{"formula": "LuAcWO6 (lutetium actinium tungsten oxide)", "sg": "P6322", "xc": "r²SCAN", "volumetric mass density [g/cm3]": 8.27, "cohesive energy [eV atom⁻¹]": 6.87}